First-principles data

La2Pt5Ga4 (Fmmm); r2SCAN meta-GGA; real dielectric function ε1(633 nm): -1.3; imaginary part of the dielectric function at 633 nm: 15
CoPd5Pb2Bi2Se4 (P2/m); r2SCAN meta-GGA; ρ_calc: 9.67 g/cc; cohesive energy of the solid: 3.58 eV per atom; DOS at the Fermi level: 0.266 per eV per atom
Ba2BiSb2 (P4/mbm); r2SCAN+rVV10; color coordinate L*: 73; colour parameter a*: 1; b* (CIELAB color): 4; C* (CIELAB color): 4
PaHIBr (R3m); r2SCAN+rVV10; degree of spin polarization of the current: 100 %
Ta3Nb4 (I4/mmm), (001) plane strained biaxially by -0.8%; WC; density of electronic states g(E) within roughly 0.2 eV on either side of the Fermi level: 1.501 states/eV per atom
GaAl2P3 (Cc); r2SCAN meta-GGA (remark: signs depend on the cell's orientation); piezoelectric matrix element e11 (stress-charge form): -0.03 C/m2; piezoelectric matrix element e12 (stress-charge form): 0.03 C/m2; piezoelectric matrix element e13 (stress-charge form): 0.00 C/m2; piezoelectric matrix element e15 (stress-charge form): -0.03 C/m2; piezoelectric matrix element e24 (stress-charge form): -0.02 C/m2; piezoelectric matrix element e26 (stress-charge form): 0.04 C/m2
La2ScRh4Sb3 (P-4m2); r2SCAN meta-GGA; ρλ along the worst axis: 47.2 ×10⁻¹⁶ Ω m²
CdZnS2 (R3m); r2SCAN shifted to the HSE06 gap; computed onset–gap separation (E_onset − E_gap): 0.05 eV; direct absorption edge (α = 10 μm⁻¹): 3.80 eV; α_direct at λ = 589 nm: 0.00 per μm; photovoltaic efficiency limit of a 0.5 μm film from direct optical transitions: 12.3 %